Simulation summary

formula  space group  functional  result
cubic Cu  Fm-3m  DFT (PBEsol)  unit cell volume (4 atoms) 45.38 Å³; volume per atom 11.34 Å³
tetragonal RbPb2Br5  I4/mcm  MS2  cell volume V (32 atoms) 1050 Å³
triclinic SrCaPdNiAs4  P1  DFT (PBEsol)  cell volume (Z = 2) 319.6 Å³
orthorhombic W2CoPt  Pmm2  HSE06 hybrid DFT  unit-cell volume (4 atoms) 56.01 Å³
Ga2AlN3  I-4m2  MACE-MPA-0+D3(BJ) (machine-learned potential)  unit-cell volume 132.9 Å³; number of formula units Z 2; volume per atom 11.07 Å³
orthorhombic K2SnO3  Pnma  r2SCAN meta-GGA  unit cell volume (Z = 4) 418.8 Å³; volume per atom 17.45 Å³
PbGeSTe  R3m  PET-OMat-S (machine-learned potential)  volume of the unit cell (hexagonal axes) 338.1 Å³; number of formula units Z 3
rhombohedral CsI3  R-3m  HISS  unit cell volume (hexagonal axes) 583.2 Å³; number of formula units Z 3
Y3Cu2In3  P-62m  HSE06 hybrid DFT  cell volume V (8 atoms) 185.3 Å³; volume per atom 23.16 Å³
trigonal SnMoS2Se2  P3m1  rev-vdW-DF2  cell volume V (6 atoms) 131.0 Å³
W3MoO12  Cm  DFT-LDA  volume of the unit cell (32 atoms) 435.9 Å³
trigonal SrCePd2Sb2  P-3m1  r²SCAN+rVV10  cell volume V (6 atoms) 153.2 Å³
ThPS  P4/nmm  r2SCAN meta-GGA  cell volume 129.8 Å³; number of formula units Z 2
tetragonal Pd12AuPb3  P4/mmm  PET-OMat-S (machine-learned potential)  unit cell volume (16 atoms) 272.1 Å³
rhombohedral TiNiSi4  R-3m  PET-OMat-S (machine-learned potential)  unit cell volume (hexagonal axes, 18 atoms) 267.2 Å³
rhombohedral Sb2S3  R-3m  r²SCAN+D4  unit-cell volume (hexagonal axes, 15 atoms) 366.0 Å³
orthorhombic BaSrTi2O6  Amm2  DFT (PBEsol)  volume of the unit cell (20 atoms) 244.5 Å³
hexagonal Zn2Nb2Te5  P63/mmc  r²SCAN+rVV10  volume of the conventional unit cell (18 atoms) 493.2 Å³
hexagonal ZnTi4N3  P63/mmc  DFT-LDA  conventional cell volume 171.4 Å³; number of formula units Z 2
beta-SnSe  -  r²SCAN+rVV10  unit-cell volume 211.6 Å³; number of formula units Z 4
tetragonal Sr2IrZnGe6  P4mm  r2SCAN meta-GGA  volume of the conventional unit cell 207.2 Å³; number of formula units Z 1
monoclinic Ba8In8O19  Cm  r²SCANh  unit cell volume (70 atoms) 1208 Å³
Na2Mo2O7  P-1  r2SCAN meta-GGA  volume of the unit cell 289.1 Å³; number of atoms in the cell 22
monoclinic BiMoN3  C2/c  r2SCAN meta-GGA  unit cell volume (40 atoms) 680.6 Å³
BaPbCa2SbBiS  I4mm  DFT-LDA  conventional cell volume 445.7 Å³; number of atoms in the cell 14
TaCdSe2  P-6m2  SevenNet-0 (machine-learned potential)  unit cell volume 95.44 Å³; number of formula units Z 1
orthorhombic Tl2MgTe2  Ibam  r²SCAN+rVV10  unit cell volume 687.8 Å³; number of formula units Z 4
orthorhombic ThOsTa2O3  Cmme  r2SCAN meta-GGA  cell volume V (Z = 4) 414.7 Å³; volume per atom 14.81 Å³
monoclinic KCu3S2  C2/m  LAK  cell volume (24 atoms) 448.1 Å³; volume per atom 18.67 Å³
AuScGeO5  P-1  r2SCAN meta-GGA  unit cell volume (16 atoms) 209.9 Å³
cubic Pb4Te3S  Pm-3m  DFT (PBEsol)  cell volume V 257.7 Å³; number of formula units Z 1; volume per atom 32.21 Å³
tetragonal BaPd2Sb2  P4/nmm  r²SCAN+rVV10  conventional cell volume (10 atoms) 241.6 Å³